DFT results

According to DFT-PBEsol, beta-Li3N has a cell volume (Z = 2) of 67.42 Å³ and a volume per atom of 8.428 Å³.

At the DFT (r2SCAN) level, Mg2As2O7 (space group P-3) shows a cell volume of 231.0 Å³ and a number of atoms in the cell of 22.

According to DFT (r2SCAN), ordered Zr0.5Ti0.5As (space group R-3m) has a cell volume (hexagonal axes) of 225.8 Å³ and a number of atoms in the cell of 12.

According to DFT (r2SCAN), Nd2Ga7 (space group Fm-3m) has a cell volume (Z = 4) of 740.2 Å³.

According to DFT (r2SCAN), Ti6Mn9Ga2Si (space group C2221) has a cell volume (Z = 4) of 1043 Å³.

At the DFT (r2SCAN) level, YCoZn2 (space group Cmcm) shows a cell volume of 273.8 Å³ and a number of atoms in the cell of 16.

At the DFT-PBE level, Ge5Si11 (space group Pm) shows a cell volume of 341.4 Å³, a number of formula units Z of 1 and a volume per atom of 21.33 Å³.

At the HSE06+D3 level, CaIn2S4 (space group R-3m) shows a cell volume (hexagonal axes) of 518.7 Å³ and a number of formula units Z of 3.

According to DFT (r2SCAN), BaSrZr2O6 (space group Cmmm) has a cell volume of 289.4 Å³ and a number of atoms in the cell of 20.

At the DFT (r2SCAN) level, In2GaAlSb4 (space group Pmm2) shows a cell volume (8 atoms) of 256.6 Å³.

According to DFT-PBEsol, CaNi3B (space group P4mm) has a cell volume of 61.19 Å³, a number of atoms in the cell of 5 and a volume per atom of 12.24 Å³.

According to r²SCAN+D4, ScOAt (space group Pmmn) has a cell volume (6 atoms) of 145.7 Å³.

At the rev-vdW-DF2 level, TaMoSe2Te2 (space group P-6m2) shows a cell volume (Z = 1) of 141.4 Å³.

According to DFT (r2SCAN), AgHfF6 (space group Fm-3m) has a cell volume (32 atoms) of 594.6 Å³.

At the DFT-PBEsol level, Ti6WAl5 (space group Cmmm) shows a cell volume of 379.1 Å³, a number of atoms in the cell of 24 and a volume per atom of 15.80 Å³.

At the DFT-PBEsol level, ordered Zr0.5Hf0.5O2 (space group R-3m) shows a cell volume (hexagonal axes) of 193.4 Å³ and a number of atoms in the cell of 18.

At the r²SCAN+rVV10 level, Sr2CoRuFe2Si4 (space group C222) shows a cell volume (20 atoms) of 338.9 Å³.

At the r²SCAN+rVV10 level, TlCoMn3O8 (space group R-3m) shows a cell volume (hexagonal axes, 39 atoms) of 548.0 Å³.

According to DFT (r2SCAN), Pd6GeBi2 (space group Immm) has a cell volume (18 atoms) of 345.8 Å³ and a volume per atom of 19.21 Å³.

At the r²SCANh level, thortveitite-type Cd2V2O7 shows a cell volume (Z = 2) of 307.3 Å³ and a volume per atom of 13.97 Å³.

At the PET-OMAD-S (machine-learned potential) level, AuZn3 (space group Pmm2) shows a cell volume of 58.31 Å³ and a number of atoms in the cell of 4.

According to r²SCAN+rVV10, Ga5AlO9 (space group P-3) has a cell volume of 281.7 Å³, a number of atoms in the cell of 30 and a volume per atom of 9.390 Å³.

At the DFT-PBE level, ScNbGe2 (space group Pmn2_1) shows a cell volume of 142.3 Å³ and a number of atoms in the cell of 8.

At the rSCAN level, Ba2ZrPdO6 (space group Fm-3m) shows a cell volume of 548.3 Å³ and a number of formula units Z of 4.